Simulation summary

| formula | space group | method | result |
|---|---|---|---|
| Hf2Ti3MoSi4 | Pm | mBEEF | volume of the unit cell (Z = 1) 156.3 Å³; volume per atom 15.63 Å³ |
| MnFeP4 | P2/m | r2SCAN meta-GGA | volume of the conventional unit cell 78.18 Å³; number of formula units Z 1; volume per atom 13.03 Å³ |
| Ca3Y2Sb4 | R3 | r2SCAN meta-GGA | unit cell volume (hexagonal axes, 81 atoms) 2452 Å³; volume per atom 30.27 Å³ |
| Nb5Ge3 | I4/mcm | BLYP | volume of the unit cell 562.9 Å³; number of formula units Z 4; volume per atom 17.59 Å³ |